{"compound": "Rb₂NaPaSe₄", "space_group": "P2/m", "method": "r2SCAN+rVV10", "E_above_hull [meV atom⁻¹]": 19, "cohesion energy [eV per atom]": 4.11, "density ρ [g cm⁻³]": 4.97, "formation energy per atom including spin-orbit coupling [eV per atom]": -1.558}
{"compound": "Fe₂CoPd₃", "space_group": "Cmmm", "method": "r2SCAN + SOC", "dimensionless magnetic hardness (κ)": 0.42, "upper limit of the energy product [kJ/m³]": 343, "spin magnetisation [T]": 1.38}
{"compound": "Na₃AsSe₄", "space_group": "I4̄3m", "method": "r2SCAN+rVV10", "average volume per atom [Å^3/atom]": 24.3}
{"compound": "SrGa", "space_group": "Cmcm", "method": "r2SCAN meta-GGA", "unscreened Drude plasma frequency ħω_p [eV]": 2.71, "lowest of the three principal unscreened plasma energies [eV]": 2.33, "lowest plasmon frequency [eV]": 10.71, "−ε′/ε″ (633 nm)": 0.03, "solar energy absorption of an opaque layer [%]": 52, "luminous transmittance of a 10 nm thick film [%]": 37}
{"compound": "chalcopyrite-type ZnSnSb₂", "system": "absolute temperature 600 K", "method": "r2SCAN+rVV10", "lattice contribution to the thermal conductivity [W m-1 K-1]": 5.2, "isotopically pure lattice thermal conductivity [W m-1 K-1]": 5.3, "lattice thermal conductivity including grain-boundary scattering (100 nm grains) [W m-1 K-1]": 2.9, "lattice thermal diffusivity [mm²/s]": 4.0, "constant-volume heat capacity [MJ/(m³ K)]": 1.32, "heat-capacity-weighted anharmonic linewidth (% of frequency)": 2.1}
{"compound": "Ac4MgCr3O12", "space_group": "P-1", "method": "r2SCAN+U", "average volume per atom [Å^3/atom]": 12.3}
{"compound": "AgNiAuO₄", "space_group": "Imma", "method": "r2SCAN+U", "d ln M/d ln V": 0.31, "hydrostatic bulk modulus [GPa]": 133}
{"compound": "K₃NdP₂S₈", "space_group": "P2₁/c", "method": "r2SCAN+rVV10", "CBM effective mass [m0]": 1.40}
{"compound": "Ti₂Mn₃Al", "space_group": "P4/mmm", "method": "r2SCAN meta-GGA", "interband part of Im ε(ω) at a photon energy of 3 eV": 15, "interband part of Im ε(ω) at a photon energy of 5 eV": 9.5}
{"compound": "NaCuZrSe₂S", "space_group": "Cmcm", "method": "r2SCAN meta-GGA", "E_above_hull [meV atom⁻¹]": 6, "cohesion energy [eV per atom]": 4.41, "density ρ [g cm⁻³]": 4.83}
{"compound": "Mg₂Ru₂Si", "space_group": "P4/mbm", "method": "r2SCAN meta-GGA", "magnitude of e²qQ/h at the Ru site [MHz]": 55.9, "max. NQR freq. (Ru) [MHz]": 16.0, "electric field gradient Vzz at Si [×10²¹ V/m²]": 8.99, "silicon electric field gradient (EFG) asymmetry parameter": 0.00}
{"compound": "Ru₄Zr₃Ge", "space_group": "Im3̄m", "method": "PET-OMat-S (machine-learned potential)", "average volume per atom [Å^3/atom]": 16.5}